First-principles data

| Formula | Space group | System | Method | Remark | Result |
|---|---|---|---|---|---|
| trigonal MoSnS3Te | P3m1, #156 | 4 GPa | r²SCAN+D3(BJ) | doubtful | DOS near EF (about ±0.2 eV) 0.354 states/eV per atom |
| Ge0.625Pb0.375Se | Pnma, #62 | substitutionally disordered alloy | hybrid DFT (HSE06) | - | separation between the VBM and the conduction-band edge close to wave vector (0, 0.31, 0.23) 1.54 eV; Ec(k) − E_VBM at zone-boundary k = (0, 0.5, 0) 1.73 eV |
| monoclinic Co2Hf3Sc2 | C2/m, #12 | - | DFT (r2SCAN) | - | stiffness coefficient c46 0.0 GPa |
| tetragonal Al9Pd2Mg | I4_1/amd, #141 | - | DFT (r2SCAN) | - | C_abs/V of a small sphere in water (400–700 nm) 9.2 μm²/μm³; C_abs/V of a small sphere in water (700–1350 nm) 2.5 μm²/μm³ |
| orthorhombic ScRaF5 | Cmcm, #63 | - | r²SCAN + spin-orbit coupling | - | valence-band spin splitting Δv 0.00 meV; α (VB spin splitting) 0.00 eV Å; spin-orbit-induced spin splitting in the conduction band 0.00 meV; CB spin-splitting coefficient α 0.00 eV Å |
| monoclinic Nb3CuO8 | P2_1/c, #14 | conduction-band electrons | r²SCAN + spin-orbit coupling | The undoped crystal's own electrons and holes change the coefficient by 10 μV/K or more up to 10¹⁸ per cm³ at 600 K and up to 10²⁰ at 900 K, and the second set's often at heavier doping and lower temperature too. Those values hang on the gap, and on giving electrons and holes the same relaxation time. r2SCAN usually makes a gap too narrow. HSE06 gives these bands a gap of 1.76 eV; The electrons are so heavy that they may hop rather than move in bands, which the calculation assumes | thermoelectric power (TEP) at 300 K with doping of 1e+18 per cubic centimetre -698 μV/K; thermoelectric power (TEP) at 300 K with doping of 1e+19 per cubic centimetre -500 μV/K; thermoelectric power (TEP) at 300 K with doping of 1e+20 per cubic centimetre -304 μV/K; thermoelectric power (TEP) at 300 K with doping of 1e+21 per cubic centimetre -131 μV/K |
| hexagonal yttrium orthoscandate | P6_3cm, #185 | Mg_Y, on the 4b lattice site, (x, y, z) = (1/3, 2/3, 0.04) | r²SCAN with HSE06 band edges | further charges may be stable | acceptor level (-1/0) above Ev 1.02 eV; acceptor level (-1/0) below Ec 3.85 eV |
| cubic magnesium monoxide | Fm-3m, #225 | Sc_Mg–Ga_Mg | hybrid DFT (HSE06) | - | transition level (0/+2) above Ev 5.13 eV; transition level (0/+2) below Ec 1.41 eV; acceptor level (-1/0) above Ev 6.42 eV; acceptor level (-1/0) below Ec 0.12 eV |